In2Si2O7 (indium disilicate) [P21/c, no. 14] was studied in r²SCAN, where its unit-cell volume (Z = 2) equals 261.4 Å³. GaAl4As4Sb [Cm] was studied in optPBE-vdW, where its unit-cell volume (20 atoms) equals 501.8 Å³. InGa4As4P [Imm2, no. 44] was studied in LDA, where its unit-cell volume equals 458.9 Å³ and its number of formula units Z equals 2. Within r²SCAN+rVV10, TlAlCrF7 [P-1, no. 2] is found to have a unit-cell volume of 253.0 Å³, a number of formula units Z of 2 and a volume per atom of 12.65 Å³. Pt (platinum) [P63/mmc, no. 194] was studied in PET-MAD-S 1.6 (machine-learned potential), where its unit-cell volume (4 atoms) equals 61.85 Å³. Within r²SCAN, Sc4Te2Se [R-3m, no. 166] is found to have a unit-cell volume (hexagonal axes, 21 atoms) of 514.1 Å³ and a volume per atom of 24.48 Å³. In5AlP5Sb [Pmm2] was studied in GGA-PBEsol, where its unit-cell volume equals 309.8 Å³ and its number of formula units Z equals 1. Within r²SCAN, Ba3Pb5 [Cmcm, no. 63] is found to have a unit-cell volume (Z = 4) of 1195 Å³. CrN2 [P-6m2] was studied in r²SCAN, where its unit-cell volume equals 23.58 Å³, its number of atoms in the cell equals 3 and its volume per atom equals 7.860 Å³. Within PET-OMat-S+D3(BJ) (machine-learned potential), CaWO4 (calcium tungstate) [P2/c, no. 13] is found to have a unit-cell volume (Z = 2) of 158.3 Å³. Within GGA-PBEsol, SnSe2 (tin diselenide) [I-42d, no. 122] (remark: doubtful: it relaxed to a cell whose proportions differ from the given one's by over 8%) is found to have a unit-cell volume of 361.9 Å³, a number of formula units Z of 4 and a volume per atom of 30.16 Å³. Within r²SCAN, V4Mn3Co [Im-3m, no. 229] is found to have a unit-cell volume of 198.7 Å³ and a number of atoms in the cell of 16. Within AM05, Zn4Si2O7(OH)2·H2O [Imm2, no. 44] is found to have a unit-cell volume (40 atoms) of 463.6 Å³ and a volume per atom of 11.59 Å³. Within r²SCAN, K4La7Cl25 [Pm, no. 6] is found to have a unit-cell volume of 998.6 Å³ and a number of formula units Z of 1. Within r²SCAN+rVV10, TiWO5 [P21/c, no. 14] is found to have a unit-cell volume of 310.5 Å³ and a number of formula units Z of 4. Ba4GeP [I41/amd] was studied in r²SCAN, where its unit-cell volume equals 967.4 Å³, its number of formula units Z equals 4 and its volume per atom equals 40.31 Å³.